First-principles data

Within r2SCAN with HSE06 band edges, Dy on Ge's site in Be2Ge2As3P (space group C2) (in the growth that favours it most) is found to have a formation energy at the VBM for charge state +1 of 3.71 eV, a formation energy at the VBM for charge state 0 of 3.31 eV and a formation energy at the VBM for charge state -1 of 3.35 eV.
calcium disulfide (space group Pna21) was studied in DFT (r2SCAN), where its mean atomic volume equals 23 Å^3/atom.